Computed values

trigonal GaTlSiF6 (P3m1, No. 156) by r2SCAN -> conventional cell volume 138.6 Å³, number of formula units Z 1
rhombohedral Ti3Zr2N5 (R-3m, No. 166) by PET-MAD-S 1.6 (machine-learned potential) -> conventional cell volume (hexagonal axes, 30 atoms) 317.5 Å³
MgCuAs (R3) by r2SCAN -> conventional cell volume (hexagonal axes) 507.3 Å³, number of atoms in the cell 27
monoclinic In7BP6As2 (Pm, No. 6) by GFN1-xTB (tight binding) -> conventional cell volume 397.1 Å³, number of formula units Z 1
Mo2W2S7Te (P3m1) by r2SCAN+D3(BJ) -> conventional cell volume (12 atoms) 224.8 Å³, volume per atom 18.74 Å³
tetragonal Al3CuSb2Te2 (P-4m2, No. 115) by r2SCAN -> conventional cell volume (8 atoms) 227.5 Å³
NaCu3Mg2Ru2O12 (Pn-3) by r2SCANh -> conventional cell volume (40 atoms) 397.2 Å³, volume per atom 9.930 Å³
orthorhombic PbSn3Ru2 (Fmm2, No. 42) by BLYP -> conventional cell volume 542.0 Å³, number of formula units Z 4
WMoSe4 (P-6m2) by r2SCAN+D3(BJ) -> conventional cell volume 122.9 Å³, number of formula units Z 1
tetragonal Ga3LiCa (I-4m2, No. 119) by LDA -> conventional cell volume (Z = 2) 184.6 Å³
monoclinic AlGaIn2P3Sb (Cm, No. 8) by OFR2 -> conventional cell volume (16 atoms) 395.2 Å³
monoclinic Be2Sr3O5 (P2_1/c, No. 14) by r2SCAN -> conventional cell volume (Z = 2) 278.2 Å³